First-principles data

Calculations on AgPS (Pnma) with r²SCAN yield a unit-cell volume (Z = 4) of 249.6 Å³.

With DFT-LDA, we obtain for Cr₃Co (Pm3̄n) (remark: doubtful) a unit-cell volume (Z = 2) of 84.25 Å³.

Calculations on ordered Ba₂SiTe₂.₅Se₁.₅ (P1) with r2SCAN+rVV10 yield a unit-cell volume of 479.5 Å³ and a number of atoms in the cell of 14.

Calculations on NbOsSb (F4̄3m) with GAM yield a unit-cell volume of 236.8 Å³, a number of formula units Z of 4 and a volume per atom of 19.74 Å³.

With r2SCAN+rVV10, we obtain for Ag2CdGeS4 (Pmn21) a unit-cell volume (Z = 2) of 361.8 Å³.

Calculations on suredaite (PbSnS₃) with GGA-PBE yield a unit-cell volume (20 atoms) of 504.6 Å³.

Calculations on ZrCo₂Zn (Fm3̄m) with r²SCAN yield a unit-cell volume of 222.7 Å³, a number of formula units Z of 4 and a volume per atom of 13.92 Å³.

With GGA-PBEsol, we obtain for UPdCu₄ (F4̄3m) a unit-cell volume (24 atoms) of 333.1 Å³.

Calculations on InGaO₃ (R3̄) with DFT-LDA yield a unit-cell volume (hexagonal axes) of 330.2 Å³, a number of formula units Z of 6 and a volume per atom of 11.01 Å³.

Calculations on Bi₂Si₂O₇ (Fd3̄m) with HSE yield a unit-cell volume of 953.9 Å³, a number of formula units Z of 8 and a volume per atom of 10.84 Å³.

With PET-MAD-S 1.6 (machine-learned potential), we obtain for Hf₂Si₃C₅ (R3m) a unit-cell volume (hexagonal axes) of 375.8 Å³ and a number of atoms in the cell of 30.

Calculations on VReSe4 (P-6m2) with PBE+D3(BJ) yield a unit-cell volume (Z = 1) of 114.0 Å³.